rhombohedral Ir2 La6 Pt1 Rh1 in R3, no. 146 was studied in DFT-r2SCAN, where its La 5d projected DOS at the Fermi level (states/eV per La atom) equals 0.65, its La 4f projected DOS at the Fermi level (states/eV per La atom) equals 0.072, its Rh 4d projected DOS at the Fermi level (states/eV per Rh atom) equals 0.16, its Ir 5d projected DOS at the Fermi level (states/eV per Ir atom) equals 0.15 and its Pt 5d projected DOS at the Fermi level (states/eV per Pt atom) equals 0.093. Within DFT-r2SCAN, tetragonal Al4 In1 La2 Zn3 in P-4m2, no. 115 is found to have a La 5d projected DOS at the Fermi level (states/eV per La atom) of 0.44, a La 4f projected DOS at the Fermi level (states/eV per La atom) of 0.083, a Zn 3d projected DOS at the Fermi level (states/eV per Zn atom) of 0.009, an In 5s projected DOS at the Fermi level (states/eV per In atom) of 0.019, an In 5p projected DOS at the Fermi level (states/eV per In atom) of 0.12 and an Al 3p projected DOS at the Fermi level (states/eV per Al atom) of 0.20.